Simulation summary

| Crystal | Symmetry | Theory | Remark | Magnetic moment [μB per formula unit] |
|---|---|---|---|---|
| TlNpCl5 | C2/c | r²SCAN+U | - | 0.00 |
| V$_2$ZnMgF$_{10}$ | C2, #5 | PBEsol | another spin order may be lower | 4.00 |
| MgZr2Tl | Fm-3m | r2SCAN | - | 0.00 |
| C$_{14}$H$_8$Fe$_2$N$_6$O$_4$S$_4$ | P$\bar{1}$, #2 | r²SCAN+SOC | other calculations of this phase find no net moment | 2.00 |
| zircon-type hafnium(IV) silicate | - | LDA | - | 0.00 |
| Be$_{13}$C$_5$N$_2$ | Pnma, #62 | r2SCAN | - | 0.00 |
| Ge₂PbRb₄Sn | I4̄ | r²SCAN+rVV10 | - | 0.00 |
| Cs₆P₄Ta | P6₃mc | r²SCAN+rVV10 | - | 0.91 |
| Fe3Ni13 | P-6m2 | r2SCAN | - | 18.35 |
| rosiaite-type NiSb2O6 | P-31m | PBE | other calculations of this phase find no net moment | 2.00 |
| Nb$_3$As$_2$Se$_5$ | I4mm, #107 | HSE06 | - | 0.00 |
| Ti3ZnN | Cmcm | r2SCAN | - | 0.00 |